Computed values

Compound	Symmetry	System	Method	Remark	Result	measured
orthorhombic Na2SnBr5	No. 63	-	r2SCAN+rVV10	-	volume-specific absorption cross-section σ_abs/V of a small sphere in H₂O (400–700 nm) 4.5 μm²/μm³; volume-specific absorption cross-section σ_abs/V of a small sphere in H₂O (700–1350 nm) 2.5 μm²/μm³	-
monoclinic Ba3Au3Ag2	No. 11	-	MS-B86bl	-	density of electronic states g(E) within roughly 0.4 eV on either side of the Fermi level 0.453 states/eV per atom	-
orthorhombic strontium plutonate (SrPuO3)	No. 74	-	DFT (r2SCAN)	-	Pu-site μ_spin magnitude (incl. SOC) 3.36 μB	-
Ca2CrN3	P-1	at 300 K	DFT (r2SCAN)	-	frequency below which phonons contribute 50% of κL 87 cm^-1; frequency below which phonons contribute 90% of κL 232 cm^-1	-
monoclinic Pd8Bi3Te	No. 8	-	DFT (r2SCAN)	-	density of states at the Fermi energy 0.50 per eV per atom	-
orthorhombic LaZn3As3	No. 62	-	hybrid DFT (HSE06)	-	calculated band gap 0.42 eV	-
BN0.875P0.125	No. 194	statistically disordered mixed crystal	r2SCAN+rVV10	The cell didn't keep the structure that is given, since its atoms moved up to 1.7 Å from their sites, so its values are those of a distorted form	cell volume per atom 11.6 Å³ per atom	-
monoclinic Li2PuGeSe4	No. 10	-	DFT (r2SCAN)	-	electron DOS effective mass 11 m0; effective density of states in the conduction band at 300 K 9e+20 per cm³; spacing of the two lowest conduction bands in the spin channel of the CBM 0.00 eV; effective hole mass 0.88 m0; hole density-of-states effective mass 3.1 m0; valence band effective density of states Nv at 300 K 1.3e+20 per cm³	-
MgCd3SeTe2S	Pm	-	DFT (r2SCAN)	-	lowest Γ-point phonon frequency excluding acoustic modes (imaginary reported as negative) 30.25 cm^-1	-
monoclinic Ta5Mo2	No. 12	-	DFT (r2SCAN)	-	EFG Vzz (Mo) -1.41 ×10²¹ V/m²; Mo-site field-gradient asymmetry parameter 0.99; magnitude of e²qQ/h at the Mo site 0.752 MHz; highest nuclear quadrupole resonance frequency of molybdenum 0.199 MHz	-
monoclinic Hf2ZrFe4As4	No. 6	-	DFT (r2SCAN)	-	density of states at the Fermi level with spin-orbit coupling 0.27 per eV per atom	-
Ba2YGaO5	P21/c	-	DFT (r2SCAN)	-	stiffness coefficient c11 134 GPa; stiffness coefficient c12 43.9 GPa; stiffness coefficient c13 55.6 GPa; stiffness coefficient c22 184 GPa; stiffness coefficient c23 60.3 GPa; stiffness coefficient c33 153 GPa	-
melt-quenched amorphous Ge25Se35Te40	-	-	r2SCAN+rVV10	a learned potential made the glass; its conductivities tend to be high	κ_min (Cahill-Pohl, 300 K) 0.24 W/m-K; high-temperature k_min from the Cahill model 0.24 W/m-K; longitudinal acoustic (LA) sound velocity vLA 2.14 km/s; transverse acoustic velocity 1.18 km/s	-
RbLiGeBr4	P21/m	-	r2SCAN+rVV10	-	dNN(Li–Br) 2.41 Å; dNN(Ge–Br) 2.50 Å; dNN(Rb–Br) 3.45 Å	-
cubic MgCoIrSn	No. 216	biaxially strained by -3% in the (110) plane	WC	-	density of electronic states g(E) within roughly 0.2 eV on either side of the Fermi level 0.517 states/eV per atom; mean Fermi velocity ⟨vF⟩ 3.340 10⁵ m/s; near-EF spin polarization 16.23 %; largest on-site spin moment 0.166 μB	-
amorphous Ta69Si23Al8 oxide	-	-	r2SCAN+rVV10	a learned potential made the glass; this method failed its lab check; its conductivities tend to be low	AF thermal conductivity at 100 K 0.324 W/m-K; AF thermal conductivity at 150 K 0.431 W/m-K; AF thermal conductivity at 200 K 0.507 W/m-K; AF thermal conductivity at 250 K 0.564 W/m-K; AF thermal conductivity at 400 K 0.668 W/m-K; AF thermal conductivity at 500 K 0.706 W/m-K	-
monoclinic Nb9O21(PO4)	No. 5	-	DFT (r2SCAN)	-	stiffness coefficient c44 53.1 GPa; stiffness coefficient c55 100 GPa; stiffness coefficient c66 53.2 GPa; stiffness coefficient c15 -61.8 GPa; stiffness coefficient c25 -0.2 GPa; stiffness coefficient c35 61.0 GPa	-
trigonal TiCr3Ge2C2	No. 156	-	r2SCAN + spin-orbit coupling	-	orbital moment of Ti for c-axis magnetisation -0.003 μB; orbital contribution to the Ti magnetic moment with spins oriented along the a axis -0.004 μB	-
tetragonal La2MgO2Se2	No. 115	-	DFT (r2SCAN)	-	static relative permittivity 16.0	-
melt-quenched amorphous Si0.85Al0.15OxNy (N/(N+O) = 0.62)	-	-	DFT (r2SCAN)	a learned potential made the glass	εs 7.079	-
Sr(BF4)(PF6)	P-62m	-	DFT (r2SCAN)	-	hull distance 0.0 meV/atom; cohesion energy 4.85 eV per atom; theoretical density 3.11 g/cm3	-
orthorhombic silver antimony disulfide (AgSbS2)	No. 62	-	rev-vdW-DF2	-	median photon energy hν for optical transitions 3.211 eV	-
tetragonal V3B2	No. 127	biaxially strained by -1.6% in the (001) plane	hybrid DFT (HSE06)	-	calculated band gap 0.00 eV	unstrained V3B2 (P4/mbm): band gap 0 eV (metallic, no gap)
orthorhombic strontium tin oxide (SrSnO3)	No. 74	chlorine substitutional on oxygen (ClO), Wyckoff position 8g (0.25, 0.04, 0.25)	hybrid DFT (HSE06)	further charges may be stable; The perfect crystal gains by a distortion that a defect or a carrier set off in another calculation, so it is probably unstable at 0 K, and these numbers are for the undistorted form	(0/+1) level relative to the valence band maximum 3.45 eV; donor ionization energy (0/+1) 0.02 eV	-
orthorhombic BaSr2Ca10	No. 69	-	DFT (r2SCAN)	-	first-neighbor distance r(Ca–Ca) 3.72 Å; first-neighbor distance r(Sr–Sr) 3.73 Å; dNN(Ba–Ca) 4.70 Å	-
tetragonal Cs2YbBr2F2	No. 139	-	r2SCAN+rVV10	-	∂Eg/∂p 141 meV/GPa; calculated dE_g/d ln V -3.69 eV; calculated aV (lowest direct gap) -3.69 eV; modulus of hydrostatic compression 26.3 GPa	-
film of Ag2SiS3(10-1) on HfSe2(0001)	-	-	r2SCAN+rVV10	-	work of separation (WoS) 0.23 J/m2; shortest film–substrate distance 2.74 Å; interface dipole potential 0.34 eV	-
Ba6SnNb4O18	R-3m	at 600 K	DFT (r2SCAN)	-	lattice thermal conductivity 1.8 W/m-K; kL (no isotope scattering) 1.8 W/m-K; lattice thermal conductivity at a grain size of 100 nm 1.6 W/m-K; lattice thermal diffusivity 0.67 mm²/s; isochoric heat capacity per unit volume 2.71 MJ/(m³ K); heat-capacity-weighted anharmonic phonon linewidth as a percentage of frequency 5.3	-
orthorhombic barium tritelluride (BaTe3)	No. 63	-	mTASK	-	calculated minimum direct energy gap 1.000 eV	-
rhombohedral LaAgPdIn	No. 160	-	DFT (LDA)	-	density of electronic states g(E) within roughly 0.2 eV on either side of the Fermi level 0.763 states/eV per atom; mean Fermi velocity ⟨vF⟩ 3.965 10⁵ m/s	-
monoclinic disodium phosphonate (Na2HPO3)	No. 14	n-type conduction	HSE06 + spin-orbit coupling	-	peak τ-scaled power factor σS²/τ at 300 K 7.5 ×10¹⁰ W/(m K² s); peak τ-scaled power factor σS²/τ at 600 K 16 ×10¹⁰ W/(m K² s); peak τ-scaled power factor σS²/τ at 900 K 21 ×10¹⁰ W/(m K² s)	-
YTiIr2Ga	I-4m2	-	DFT (r2SCAN)	-	density of states at the Fermi energy 0.61 per eV per atom	-